{"compound": "intermetallic HfRhCuAl", "space_group": "#216", "method": "DFT (r2SCAN)", "unit cell volume (Z = 4) [Å³]": 241.4, "volume per atom [Å³]": 15.09}
{"compound": "intermetallic NbMo2Cu", "space_group": "#40", "method": "DFT (r2SCAN)", "volume of the unit cell [Å³]": 243.2, "number of atoms in the cell": 16}
{"compound": "intermetallic LaPdZn2Al", "space_group": "#44", "method": "MACE-MPA-0 (machine-learned potential)", "conventional cell volume (10 atoms) [Å³]": 200.2}
{"compound": "Au", "space_group": "Fm-3m", "method": "DFT (LDA)", "unit cell volume [Å³]": 66.59, "number of atoms in the cell": 4}
{"compound": "Ti2MnFeRuCu", "space_group": "#25", "method": "DFT (r2SCAN)", "unit-cell volume [Å³]": 163.8, "number of atoms in the cell": 12}
{"compound": "NbMoPd4", "space_group": "Pmmm", "method": "PET-MAD-S 1.6 (machine-learned potential)", "cell volume V (6 atoms) [Å³]": 91.30}
{"compound": "PdAsP", "space_group": "#60", "method": "DFT (r2SCAN)", "unit cell volume (Z = 8) [Å³]": 427.4}
{"compound": "A-type Y2O3", "method": "CHGNet 0.3.0 (machine-learned potential)", "conventional cell volume (5 atoms) [Å³]": 69.38}
{"compound": "B2 IrAl", "space_group": "#221", "method": "DFT (LDA)", "volume of the unit cell [Å³]": 26.23, "number of formula units Z": 1}
{"compound": "CaIrSb", "space_group": "F-43m", "method": "DFT-PBEsol", "unit cell volume [Å³]": 272.0, "number of formula units Z": 4}
{"compound": "Pd2GaAl2", "space_group": "P-3m1", "method": "r2SCAN+D3(BJ)", "unit cell volume [Å³]": 78.65, "number of formula units Z": 1}
{"compound": "Co2RuNi2Si10 (cobalt ruthenium nickel silicide)", "space_group": "#44", "method": "GFN1-xTB (tight binding)", "unit cell volume [Å³]": 438.3, "number of formula units Z": 2, "volume per atom [Å³]": 14.61}